First-principles data

Formula & Symmetry & Method & Result & experiment \\
\hline
Se$_{4}$Sn$_{2}$Sr & I222, no. 23 & r2SCAN+rVV10 & energy above hull 116 meV/atom; cohesive energy 3.70 eV/atom; density 5.17 g/cm³; formation energy with spin-orbit coupling -0.888 eV/atom & Se4Sn2Sr (orthorhombic): density 5.245 g/cm³ (X-ray density) \\
Tl4RhSbCl12 & P4/mmm & r2SCAN+rVV10 & energy above hull 0.0 meV/atom; cohesive energy 3.01 eV/atom; density 5.24 g/cm³; formation energy with spin-orbit coupling -1.088 eV/atom & - \\
K4InBr4Cl & I4/m & r2SCAN+rVV10 & energy above hull 24 meV/atom; cohesive energy 3.13 eV/atom; density 3.04 g/cm³ & - \\
CoF$_{6}$LiSc & P-31c, no. 163 & r2SCAN+U & energy above hull 69 meV/atom; density 3.54 g/cm³ & - \\
Fe$_{2}$NiO$_{8}$P$_{2}$ & P2$_{1}$/c, no. 14 & r2SCAN+U & energy above hull 0.0 meV/atom; density 4.04 g/cm³ & - \\
AgCd$_{2}$Cl$_{8}$Tl & P2/m, no. 10 & r2SCAN+rVV10 & energy above hull 26 meV/atom; cohesive energy 2.67 eV/atom; density 4.57 g/cm³; formation energy with spin-orbit coupling -1.105 eV/atom & - \\
NaAgZrSe3 & P21/m & r2SCAN & energy above hull 16 meV/atom; cohesive energy 4.06 eV/atom; density 5.34 g/cm³ & - \\
C6N2Se2S2Cl2 & P21/c & r2SCAN+rVV10 & energy above hull 294 meV/atom; cohesive energy 4.81 eV/atom; density 2.87 g/cm³ & - \\
BaP & C2/m, no. 12 & r2SCAN+rVV10 & energy above hull 32 meV/atom; cohesive energy 4.10 eV/atom; density 4.58 g/cm³ & - \\
As$_{4}$Ru & P-1, no. 2 & r2SCAN & energy above hull 30 meV/atom; cohesive energy 3.80 eV/atom; density 6.99 g/cm³ & - \\
AgMg2PuO6 & R3 & r2SCAN & energy above hull 73 meV/atom; cohesive energy 4.88 eV/atom; density 6.73 g/cm³; formation energy with spin-orbit coupling -2.286 eV/atom & - \\
CrMn$_{2}$O$_{4}$ & P-1, no. 2 & r2SCAN+U & energy above hull 12 meV/atom; density 4.89 g/cm³ & - \\
N$_{3}$Na$_{4}$Ta & Ibca, no. 73 & r2SCAN & energy above hull 0.0 meV/atom; cohesive energy 3.96 eV/atom; density 4.46 g/cm³; formation energy with spin-orbit coupling -0.626 eV/atom & - \\
CuOSSb & Pbcm, no. 57 & r2SCAN & energy above hull 62 meV/atom; cohesive energy 3.76 eV/atom; density 5.60 g/cm³; formation energy with spin-orbit coupling -0.695 eV/atom & - \\
AgF$_{6}$U & R-3, no. 148 & r2SCAN+U & energy above hull 9 meV/atom; density 5.41 g/cm³ & - \\
manganese tetrafluoride (MnF$_{4}$) & P4$_{2}$/mnm, no. 136 & r2SCAN+U+rVV10 & energy above hull 36 meV/atom; density 3.73 g/cm³ & - \\
LiPuVF6 & P-31c & r2SCAN+U & energy above hull 68 meV/atom; density 5.70 g/cm³ & - \\
NpS$_{6}$Tl$_{3}$Y$_{2}$ & C2/m, no. 12 & r2SCAN+rVV10 & energy above hull 4 meV/atom; cohesive energy 4.91 eV/atom; density 6.44 g/cm³; formation energy with spin-orbit coupling -1.598 eV/atom & - \\
inverse spinel nickel cobaltite & Imma, no. 74 & r2SCAN+U & energy above hull 20 meV/atom; density 6.10 g/cm³ & NiCo2O4 (spinel, Fd-3m): density 5.99 g/cm³ (powder, theoretical (X-ray) density) \\
LaSb$_{3}$Se$_{6}$ & P2$_{1}$/m, no. 11 & r2SCAN+rVV10 & energy above hull 10 meV/atom; cohesive energy 3.68 eV/atom; density 5.64 g/cm³; formation energy with spin-orbit coupling -0.791 eV/atom & - \\
Br$_{5}$CsSnZn & C2/c, no. 15 & r2SCAN+rVV10 & energy above hull 56 meV/atom; cohesive energy 2.85 eV/atom; density 4.06 g/cm³; formation energy with spin-orbit coupling -1.180 eV/atom & - \\
Cl$_{8}$CuFe$_{2}$K & P-3, no. 147 & r2SCAN+U+rVV10 & energy above hull 57 meV/atom; density 2.84 g/cm³ & - \\
Na$_{2}$O$_{4}$PuY & P2/m, no. 10 & r2SCAN & energy above hull 19 meV/atom; cohesive energy 5.48 eV/atom; density 6.39 g/cm³; formation energy with spin-orbit coupling -2.861 eV/atom & - \\
orthorhombic Rb$_{2}$KInSb$_{2}$ & Ibam, No. 72 & r2SCAN+rVV10 & energy above hull 0.0 meV/atom; cohesive energy 2.39 eV/atom; density 3.94 g/cm³; formation energy with spin-orbit coupling -0.584 eV/atom & - \\